DFT results

Task: estimate the HSE06+D3 result for TiPtF$_7$ (C2/c).
Answer: heat of formation -2.44 eV per atom

Q: What does r2SCAN meta-GGA give for V$_{12}$Sr$_{16}$O$_{39}$ (P1) (remark: the magnetic order is undecided)?
A: The maximum atomic magnetic moment μ$_{max}$ is 1.09 μB, the magnetic polarization J is 0.01 T and the lowest energy among non-FM spin configurations, referenced to FM is -10 meV per magnetic atom.

Q: What does HSE06 hybrid DFT give for SnAu$_2$Cu$_2$Sc (Imm2) (remark: doubtful: the cell and its end members may not have kept one structure)?
A: The excess enthalpy over a mechanical mixture of F$\bar{4}$3m ScCu$_4$Sn and F$\bar{4}$3m ScAu$_4$Sn is -60.46 meV atom⁻¹.

In the lab, Ta2SnO6 (C2/c) shows a refractive index of 2.499 (at 589 nm, greatest principal value).
Task: estimate the HSE06 hybrid DFT result for Ta$_2$SnO$_6$ (C2/m).
Answer: electronic contribution to the dielectric constant 4.57, real part of the refractive index 2.14, birefringence Δn 0.186, below-gap reflectance 0.131 and electronic polarizability α$_e$ 16.9 Å³ per formula unit

Q: What does rev-vdW-DF2 give for ReMoW$_2$Se$_8$ (Imm2)?
A: The V/N is 20.5 Å3/atom.

In the lab, AgI (F-43m) shows an electronic permittivity of 4.9 (zincblende) and a refractive index of 2.22 (sphalerite, at 589 nm). In the lab, AgI (iodyrite, P63mc) shows a size of the birefringence of 0.01 (single crystal, at 589 nm).
Q: What does HSE06 hybrid DFT give for gamma-AgI?
A: The electronic contribution to the dielectric constant is 4.41, the real part of the refractive index is 2.10, the birefringence Δn is 0.000, the below-gap reflectance is 0.126 and the electronic polarizability α$_e$ is 8.79 Å³ per formula unit.

Q: What does DFT (PBEsol) give for V2CoNi2Si4 (P3m1)?
A: The V/N is 13.2 Å3/atom.

Q: What does r2SCAN+rVV10 give for KCl(100) covered by AuSn(10$\bar{1}$1) (remark: this method failed a lab check: work of separation)?
A: The work of separation (WoS) is 0.339 J/m2.

Task: estimate the r2SCAN with HSE06 band edges result for a F-on-O substitution in Bi$_2$DyO$_4$I (P4/mmm) (at the chemical potential limit most favorable to the defect).
Answer: formation energy E$_f$ of the defect with charge +1 for a Fermi level at the top of the valence band -1.26 eV and formation energy E$_f$ of the defect with charge 0 for a Fermi level at the top of the valence band 0.90 eV

Q: What does r2SCAN meta-GGA give for Ti$_6$BaO$_{13}$ (P$\bar{1}$)?
A: The avg. on-site spring constant k of Ba is 74 N/m, the avg. on-site spring constant k of Ti is 342 N/m and the avg. on-site spring constant k of O is 208 N/m.

Q: What does r2SCAN+rVV10 give for HgCu$_2$GeTeSe$_3$ (Cm)?
A: The Se 4p partial density of states at the Fermi level per eV per Se atom is 0.011.

Task: estimate the r2SCAN meta-GGA result for Ni$_4$Y$_3$ (Cmcm).
Answer: unscreened Drude plasma energy 2.49 eV, minimum unscreened plasma energy over polarizations 1.47 eV, lowest-energy plasmon 13.13 eV, Q$_{LSP}$ (−ε′/ε″) at 633 nm 0.13, fraction of incident sunlight absorbed by an opaque specimen 39 % and fraction of daylight transmitted by a 10-nm-thick film 23 %

Task: estimate the HSE06 hybrid DFT result for Ca on Y's site next to Ca on Y's site in cubic Y2O3 (Ia-3) (remark: the host may rearrange around Ca_Y–Ca_Y(+1)).
Answer: spin magnetic moment in the +1 charge state 1 μB

Task: estimate the r2SCAN meta-GGA result for Sn$_3$Rh$_4$Nb$_4$Sb (P$\bar{4}$3m) ((111)-plane biaxial strain: +0.5%).
Answer: theoretical band gap 0.00 eV

Q: What does r2SCAN+rVV10 give for monolayer HfSeS stacked on monolayer W$_{0.25}$Mo$_{0.75}$Te$_2$?
A: The interlayer binding energy per unit area is 15.44 meV/Å^2, the interlayer separation is 3.596 Å and the interfacial dipole shift is 0.112 eV.

Task: estimate the SevenNet-0 (machine-learned potential) result for a Sn-on-Ti substitution in Ti$_2$C (I4$_1$/amd) (substitution level 1/16).
Answer: ΔE$_{sub}$ 1.53 eV

Task: estimate the r2SCAN+rVV10 result for Cu$_2$ZnSnS$_4$(100) covered by PrHg(100) (remark: this method failed a lab check: work of separation).
Answer: work of separation (WoS) 3.11 J/m2

Task: estimate the r2SCAN meta-GGA result for KZn2Ge2 (I4/mmm).
Answer: 3p orbital population per K atom (occupied states) 6.0, occupied K 3p band center relative to the Fermi level -14.28 eV, 3d orbital population per Zn atom (occupied states) 10, occupied Zn 3d band center relative to the Fermi level -7.41 eV, 4s orbital population per Ge atom (occupied states) 1.6 and occupied Ge 4s band center relative to the Fermi level -8.45 eV

Q: What does MACE-MPA-0 (machine-learned potential) give for SnZrGe$_2$O$_8$ (Cmmm) ((2,2) superlattice)?
A: The V/N is 11.3 Å3/atom.

Q: What does r2SCAN meta-GGA give for ZnGa2GeN4 (I-42m)?
A: The energy separation between the two highest valence bands is 0.00 eV.

Q: What does r2SCAN with HSE06's shift give for glassy 50.8TiO$_2$·32.1HfO$_2$·13.5SrO·3.6Ta$_2$O$_5$ (remark: a learned potential made the glass)?
A: The theoretical Tauc gap energy E$_T$ is 4.26 eV and the RI at 633 nm is 2.162.

Q: What does DFT (PBEsol) give for La2RhTe (R-3m)?
A: The lowest zone-center optical phonon frequency (negative if imaginary) is 75.70 cm^-1.

Q: What does r2SCAN meta-GGA give for Cu$_3$Sc$_2$Y$_3$ (Immm)?
A: The V/N is 21.8 Å3/atom.

Q: What does r2SCAN meta-GGA give for Au$_2$Rh$_2$Ba$_3$ (C2/m)?
A: The bulk elastic modulus is 41 GPa.

Q: What does PET-OMAD-S (machine-learned potential) give for Bi$_4$Mg$_4$Na$_2$KCs (I4mm)?
A: The heat of formation is -0.44 eV per atom.

Q: What does r2SCAN meta-GGA give for ordered Hf$_{0.5}$Ti$_{0.5}$O$_2$ (P2/c)?
A: The total magnetic moment per atom is 0.00 Bohr magnetons per atom.

Q: What does HSE06+SOC give for positive charge carriers (holes) in C$_8$HCsN$_4$O$_2$ (P$\bar{1}$)?
A: The Seebeck coefficient at 600 K and a carrier concentration of 1e+18 cm⁻³ is 741 uV/K, the Seebeck coefficient at 600 K and a carrier concentration of 1e+19 cm⁻³ is 543 uV/K, the Seebeck coefficient at 600 K and a carrier concentration of 1e+20 cm⁻³ is 344 uV/K and the Seebeck coefficient at 600 K and a carrier concentration of 1e+21 cm⁻³ is 146 uV/K.

Q: What does r2SCAN meta-GGA give for Zn$_2$Pt$_2$YSr (P$\bar{3}$m1)?
A: The ε$_2$ at 0.5 eV excluding the intraband (Drude) term is 40, the ε$_2$ at 0.75 eV excluding the intraband (Drude) term is 20, the ε$_2$ at 1 eV excluding the intraband (Drude) term is 18, the ε$_2$ at 1.25 eV excluding the intraband (Drude) term is 16, the ε$_2$ at 1.5 eV excluding the intraband (Drude) term is 18 and the ε$_2$ at 2 eV excluding the intraband (Drude) term is 15.

Measurements on CaCN2 (R-3m) find a formation enthalpy of -83.8 kcal/mol, or -0.908 eV/atom (298 K).
Q: What does optB86b-vdW give for CaCN$_2$ (R$\bar{3}$m)?
A: The heat of formation is -1.00 eV per atom.

Q: What does r2SCAN+rVV10 with HSE06 band edges give for Si on N's site in C17H16N2 (P-1) (site 2i at 0.17 0.87 0.19)?
A: The number of unpaired electrons (q = +1) is 0.00, the number of unpaired electrons (q = 0) is 1 and the number of unpaired electrons (q = -1) is 0.00.

Task: estimate the r2SCAN+rVV10 with HSE06 band edges result for F on O's site in C10H12CdN4O4 (P-1) (site 2i at 0.13 0.29 0.89, in equilibrium with the phases into which the crystal would decompose).
Answer: defect formation enthalpy with the Fermi energy at midgap 2.43 eV

Q: What does r2SCAN+rVV10 with HSE06 band edges give for rhombohedral Al$_2$O$_3$(11$\bar{2}$3) with a MgS(100) overlayer?
A: The valence-band offset (film minus the substrate) is 2.69 eV and the conduction-band offset (film minus the substrate) is -1.67 eV.